crystal  space group  theory  calculated minimum vertical gap between the valence and conduction bands [eV]
KPuF4  P4/mmm  DFT-HSE06  3.65